Calculated properties

We ran DFT (r2SCAN) on cubic V3Si and found that its density of electronic states g(E) within roughly 0.2 eV on either side of the Fermi level is 1.407 states/eV per atom. We ran DFT-PBEsol on hcp Cd in P63/mmc, hexagonal (remark: doubtful) and found that its density of electronic states g(E) within roughly 0.2 eV on either side of the Fermi level is 0.221 states/eV per atom.